Computed values

compound	symmetry	theory	result	measured
MnSnS2	No. 166	r²SCAN	m(Mn) 3.62 μ_B; m(S) -0.07 μ_B	-
NpC	No. 166	r²SCAN	m(Np) 2.71 μ_B; m(C) -0.29 μ_B	NpC (NaCl type, Fm-3m): ordered moment = 2.1 μB (for Np)
Nb3Ni3C	No. 227	r²SCAN	m(Nb) 0.08 μ_B	-
CoPd2Pt8	No. 12	r²SCAN	m(Co) 2.33 μ_B; m(Pd) 0.21 μ_B	-